Calculated properties

BaLaGaO4 (space group No. 19) / r2SCAN / vibrational free energy at 50 K: 52 meV/atom / vibrational free energy at 100 K: 49 meV/atom / vibrational free energy at 200 K: 35 meV/atom / vibrational free energy at 298 K: 12 meV/atom / vibrational free energy at 600 K: -96 meV/atom / vibrational free energy at 1000 K: -296 meV/atom
LaTlSe2 (space group No. 166) / optB88-vdW / volume per atom: 32.7 Å3/atom
BaSrPtAg (space group No. 216) / r2SCAN / Fermi-level DOS projected onto Ba 5d orbitals (per eV per Ba atom): 0.93 / Fermi-level DOS projected onto Sr 4d orbitals (per eV per Sr atom): 0.50 / Fermi-level DOS projected onto Pt 5d orbitals (per eV per Pt atom): 0.14 / Fermi-level DOS projected onto Ag 4d orbitals (per eV per Ag atom): 0.023
Hf4InGaC2 (space group P-6m2) / r2SCAN / G-modulus: 105 GPa / Young's modulus E: 253 GPa
Hf2Ti3VN6 (space group Pm) / r2SCAN / a: 4.359 Å / b lattice parameter: 4.355 Å / c: 6.865 Å
Y3IrAg (space group Fmmm) / r2SCAN / D(EF): 0.65 per eV per atom
Hf2Mo3Pt (space group No. 166), with the lattice vectors of Hf2Ta3Pt / HSE06 (remark: without LO-TO splitting) / highest-frequency Γ mode without LO–TO splitting: 245 cm⁻¹
orthorhombic lutetium molybdate / r2SCAN / largest ωLO among the polar modes: 996 cm⁻¹
CaAuInGa (space group No. 38) / r2SCAN / heat of formation: -0.61 eV per atom
Rb2K2RhO4 (space group No. 12) / r2SCAN / molecular-field ordering temperature: 5.6 K / Weiss temperature: -4.4 K
NiVO3 (space group P-1) / r2SCAN+U / elastic stiffness constant C24: -4.7 GPa / elastic stiffness constant C25: 5.6 GPa / elastic stiffness constant C26: -1.6 GPa / elastic stiffness constant C34: -10.2 GPa / elastic stiffness constant C35: -2.6 GPa / elastic stiffness constant C36: -3.2 GPa
Na2NbS3 (space group No. 2) / r2SCAN / energy above the ground-state hull: 40 meV/atom / cohesive energy Ec: 4.23 eV per atom / density: 3.29 g cm⁻³
CuSeS3 (space group No. 4) / r2SCAN+rVV10 / volume per atom: 21.0 Å3/atom
YFe2Ga2B (space group P4/mmm) / r2SCAN / bare intraband plasma frequency ħω_p: 2.21 eV / lowest plasmon frequency: 15.24 eV / solar absorptance of an opaque sample: 49 % / visible transmittance T_vis at a film thickness of 10 nm: 32 % / interband ε2 averaged over 800–2500 nm: 35
TlAuS2 (space group No. 63) / HSE06 / theoretical direct band gap: 1.46 eV / bandgap calculated with spin–orbit coupling (SOC): 0.87 eV
CdZn3Se4 (space group I-42m), (110) surface / r2SCAN+rVV10 / VBM depth below vacuum (semi-local functional): 5.95 eV / surface semi-local DFT electron affinity (EA): 4.37 eV